Crystal & Space group & Functional & m$_{h}$* (∥ a) [m_0] \\
\hline
C$_{26}$H$_{30}$Cl$_{2}$F$_{2}$N$_{4}$O$_{2}$Pd & P$\bar{1}$ & r2SCAN+rVV10 & 4.9 \\